First-principles data

With r²SCAN, we obtain for La₆CoIr₂Au in R3 an E_f of -0.51 eV/atom.